Computed values

With HSE06+SOC, we obtain for conduction electrons in zirconium trisulphide (space group Cmcm) a 600 K Seebeck coefficient when doped to 1e+18 carriers per cubic centimeter of -588 μV K⁻¹, a 600 K Seebeck coefficient when doped to 1e+19 carriers per cubic centimeter of -391 μV K⁻¹, a 600 K Seebeck coefficient when doped to 1e+20 carriers per cubic centimeter of -199 μV K⁻¹ and a 600 K Seebeck coefficient when doped to 1e+21 carriers per cubic centimeter of -56 μV K⁻¹.

Calculations on Nb3Te2 (space group I4/mmm) (+2% biaxial strain in the (001) plane) with HSE06+D3(BJ) (remark: doubtful) yield an energy difference ΔE with respect to the unstrained lattice of 17.30 meV atom⁻¹.

With PBEsol, we obtain for TiHf3CN3 (space group P4mm) a ρ(300 K) of 28.3 micro-ohm cm.

With r2SCAN, we obtain for Y3SbO7 (space group P-1) (at T = 600 K) a lattice thermal conductivity (κl) along [100] of 2.6 W/m-K, a κph ∥ b of 2.2 W/m-K and a κ_lat (c axis) of 2.7 W/m-K.

Calculations on FeGaIrO6 (space group P-31c) with r2SCAN+U yield an average Fe spin magnetic moment within the atomic sphere of 4.00 Bohr magnetons and an average Ir spin magnetic moment within the atomic sphere of 1.00 Bohr magnetons.

Calculations on BiSc3SeTe5 (space group Cm) with LDA (remark: doubtful) yield an average electron effective mass of 0.64 mₑ.

Calculations on holes in SrMgSi (space group Pnma) with r2SCAN+SOC (remark: The undoped crystal's own electrons and holes change the coefficient by 10 μV/K or more up to 10¹⁸ per cm³ at 300 K, up to 10¹⁹ at 600 K and up to 10²⁰ at 900 K, and the second set's often at heavier doping and lower temperature too. Those values, of which some even have their sign reversed, hang on the gap, and on giving electrons and holes the same relaxation time. r2SCAN usually makes a gap too narrow. HSE06 gives these bands a gap of 0.35 eV) yield a 300 K Seebeck coefficient when doped to 1e+18 carriers per cubic centimeter of 416 μV K⁻¹, a 300 K Seebeck coefficient when doped to 1e+19 carriers per cubic centimeter of 259 μV K⁻¹, a 300 K Seebeck coefficient when doped to 1e+20 carriers per cubic centimeter of 117 μV K⁻¹ and a 300 K Seebeck coefficient when doped to 1e+21 carriers per cubic centimeter of 36 μV K⁻¹.

With MACE-MPA-0 (machine-learned potential), we obtain for PdNi7Si8 (space group Cm) a mean atomic volume of 12.4 A^3/atom.

Calculations on BaSrIn2 (space group P4/mmm) with PET-MAD-S 1.6 (machine-learned potential) yield a minimum optical phonon frequency ω_min at the Γ point (imaginary modes negative) of 66.39 cm-1.

With r2SCAN, we obtain for a (1 1 -1)-oriented surface of GdO2 (space group C2/m) (top layer O, then O and Gd) an energy of occupied surface states above the valence band maximum of 0.29 eV and a mean in-plane tensile surface stress of 2.1 N/m.

Calculations on InCs4SbCl12 (space group P4/mmm) with r2SCAN+rVV10 yield a mean atomic volume of 30.2 A^3/atom.

With PBEsol, we obtain for cadmium substituting for manganese in orthorhombic potassium trifluoromanganate (space group Pnma) (1 in every 8 substituted) (remark: not the ground state; doubtful: two programs disagree under PBEsol) a calculated widest DOS gap near the Fermi level EF of 0.960 eV and a calculated highest occupied to lowest unoccupied eigenvalue gap of 0.960 eV.

Calculations on Rb2SnMg2Te4 (space group C2/m) with PET-OMat-S (machine-learned potential) yield a mean atomic volume of 37.4 A^3/atom.

With r2SCAN, we obtain for BaAg2BS4 (space group I-42m) a mean net atomic charge of Ag from Bader analysis of 0.43 e, a mean net atomic charge of Ba from Bader analysis of 1.48 e, a mean net atomic charge of B from Bader analysis of 1.65 e and a mean net atomic charge of S from Bader analysis of -1.00 e.

Calculations on ZrRhCa2O6 (space group P2_1/c) with r2SCAN yield a mean net atomic charge of Ca from Bader analysis of 1.60 e, a mean net atomic charge of Rh from Bader analysis of 1.66 e, a mean net atomic charge of Zr from Bader analysis of 2.60 e and a mean net atomic charge of O from Bader analysis of -1.24 e.

Calculations on C4H3As3 (space group Pc) with rVV10 (remark: doubtful) yield a hole eff. mass (directional harmonic avg.) of 3.074 mₑ.

With r2SCAN, we obtain for Rh5LaSi2 (space group Immm) a mean atomic volume of 16.1 A^3/atom.

With r2SCAN, we obtain for LaNi2Si2 (space group I4/mmm) an ωp (E ∥ a) of 4.4 eV and a plasma energy along the c axis of 5.2 eV.

Calculations on PbC12N4H10Cl2 (space group P-1) with r2SCAN+rVV10 and r2SCAN yield a frequency of the strongest IR mode of 1629 cm-1, an integrated IR intensity (strongest peak) of 507 km/mol, a ΣI_IR of 2804 km/mol and a maximum polar-mode LO frequency ωLO of 3191 cm-1.

Calculations on Ti8N7 (space group P4/mmm) with r2SCAN (remark: the magnetic order is undecided) yield a max. atomic moment of 0.15 Bohr magnetons, a magnetization of 0.03 T, a magnitude of the spin polarization at the Fermi level of 2 % and an energy of the lowest non-ferromagnetic order relative to the ferromagnetic state of -2 meV per magnetic atom.

Calculations on a freestanding sheet of ScSeCl (space group Pmmn) (3L) with rVV10 yield a calculated lowest direct band-gap energy E_dir of 1.339 eV.

With r2SCAN, we obtain for Zn2Se3O8 (space group C2/c) a pressure derivative of the band gap of -49.1 meV/GPa, a calculated ∂Eg/∂(ln V) of 1.83 eV, a calculated derivative of the smallest direct gap with respect to ln V of 0.99 eV and a hydrostatic bulk modulus of 37.4 GPa.

Calculations on Bi3AuCo (space group P2_1/m) (ε_biax = +2% in the (001) plane) with PBEsol yield a DOS within ~0.2 eV of EF of 0.598 states/eV per atom, an energy difference ΔE with respect to the unstrained lattice of 5.456 meV atom⁻¹ and a half-trace of the in-plane stress tensor (compression negative) of 1.827 GPa.

With HSE06, we obtain for a (0 0 1)-oriented surface of Al2Ag2TeS3 (space group C2) (top layer S, then Al, from the bulk band edges) a surface electron affinity (EA) of 4.06 eV.